## Mg3HgTe4 (space group No. 215), substitutional N on the Te site
r2SCAN+rVV10 with HSE06 band edges results
emission width at 300 K (electron capture at charge 0): 0.39 eV

## La5ZnSi3 (space group No. 189)
DFT (r2SCAN) results
states at the Fermi level: 0.71 per eV per atom

## θ-Al2O3 (space group No. 12), O-site vacancy complexed with substitutional N on the O site
hybrid DFT (HSE06) results
net spin moment (charge +3): 0 μB
net spin moment (charge +1): 0 μB
net spin moment (charge -1): 0 μB

## fcc Li
hybrid DFT (HSE06) results
computed band gap: 0.00 eV
observed: Li (phase not stated): band gap 0 eV (a metal, no gap)

## Sr2Ag3AuAl4 (space group No. 115)
DFT (r2SCAN) results
shear modulus: 25.6 GPa
Young's modulus: 68.1 GPa
Poisson ratio: 0.33
density: 6.11 g/cm³
hydrostatic bulk modulus: 66.1 GPa
universal anisotropy index: 0.76

## Al4PNSb2 (space group No. 115)
DFT (PBEsol) results
formation energy: -0.21 eV per atom

## HoGa2(001) slab (space group No. 74)
DFT (r2SCAN) results
surface energy: 1.19 J/m²

## Sr3PbHf2O9 (space group No. 164)
MS-PBEl results
volume: 14.5 Å³ per atom